Computed values

tetragonal strontium calcium titanium oxide (Sr2CaTi3O9) [P4/mmm], (110) surface plane by band alignment in G0W0 (on r2SCAN's bands) (remark: about 1.5 eV less on a face of like energy; the crystal distorts in a learned potential) -> E_vac − E_VBM at the G0W0 level 7.38 eV, EA (G0W0, most stable surface) 3.65 eV
cubic ordered ZnTe0.25S0.75(110) slab [P-43m], against: ZnTe by band alignment in G0W0 (on r2SCAN's bands) -> E_vac − E_VBM at the G0W0 level 6.81 eV, E_vac − E_CBM (G_0W_0) 4.16 eV, conduction-band discontinuity ΔEC with respect to ZnTe (one-shot GW) -0.62 eV, G0W0 valence band offset (hole barrier) from ZnTe 0.62 eV, G0W0 barrier min(Φe, Φh) for injection from ZnTe -0.62 eV